compound; space group; theory; remark; result
orthorhombic LaPS; Pnma, orthorhombic; HSE06; -; "theoretical minimum direct energy gap 1.29 eV; theoretical band gap with SOC 0.73 eV"
a-Ti30.8Al3O66.2; -; r2SCAN+rVV10; "a learned potential made the glass; this method failed its lab check; its conductivities tend to be low"; κ_AF at 600 K 1.52 W m-1 K-1
tetragonal HoPaO4; I41/amd, tetragonal; r2SCAN; -; r2SCAN electronic dielectric constant 5.02
monoclinic Gd4Po3S4; C2/m, monoclinic; r2SCAN+rVV10; -; "gadolinium 5d occupation number per atom 1.8; gadolinium 4f occupation number per atom 7.1; gadolinium 4f band centre (filled states only, valence band top at zero) -4.89 eV; polonium 6p occupation number per atom 4.3; polonium 6p band centre (filled states only, valence band top at zero) -1.76 eV; sulfur 3p occupation number per atom 4.7"
monoclinic Ba2Cu2SbO6; C2/m, monoclinic; r2SCAN+U; -; "spontaneous magnetization 0.072 T; spin polarization at E_F -100 %"
YRhTe; F-43m; r2SCAN; -; "single-axis rms displacement u_rms (Y, 0 K) 0.037 Å; single-axis rms displacement u_rms (Rh, 0 K) 0.039 Å; single-axis rms displacement u_rms (Te, 0 K) 0.034 Å"
Li6PS5At; Cc; r2SCAN; -; "distance to the convex hull 0.0 meV per atom; crystal density 2.76 g/cm3; DFT+SOC formation energy -1.181 eV atom⁻¹"
Ni5Si2; C2/c; r2SCAN; -; resistivity–mean free path product along the worst axis 18.0 ×10⁻¹⁶ Ω m²
tetragonal Pt12AlSi3; P4/mmm, tetragonal; LDA; -; density of states N(E) averaged over approximately E_F ± 0.4 eV 0.381 states/eV per atom
monoclinic BiGaRh2S6; P21/m, monoclinic; r2SCAN + spin-orbit coupling; The undoped crystal's own electrons and holes change the coefficient by 10 μV/K or more up to 10¹⁸ per cm³ at 600 K and up to 10¹⁹ at 900 K, and the second set's often at heavier doping and lower temperature too. Those values hang on the gap, and on giving electrons and holes the same relaxation time. r2SCAN usually makes a gap too narrow. HSE06 gives these bands a gap of 1.55 eV; "intrinsic conductivity per unit relaxation time (σ/τ) at T = 600 K 0.0031 ×10¹⁸ per Ω m s; intrinsic conductivity per unit relaxation time (σ/τ) at T = 900 K 0.066 ×10¹⁸ per Ω m s"
trigonal BaCaPt2Zn2; P-3m1, trigonal; r2SCAN; -; "real part of the dielectric function at 633 nm -3.7; ε_2 at 633 nm 18"
AgCu3Mn4O12; Im-3; r2SCAN+U; -; "silver 4d occupation number per atom 9.7; mean energy of the filled silver 4d states measured from the Fermi level -1.78 eV; copper 3d occupation number per atom 9.2; mean energy of the filled copper 3d states measured from the Fermi level -3.39 eV; manganese 3d occupation number per atom 4.8; mean energy of the filled manganese 3d states measured from the Fermi level -4.48 eV"